crystal	symmetry	method	shear modulus G [GPa]	Young's modulus of elasticity [GPa]	negative ratio of transverse to axial strain	density [g/cc]	incompressibility K [GPa]	universal anisotropic index
cubic MgTi3C	Pm-3m	r²SCAN	106	254	0.20	3.90	140	0.05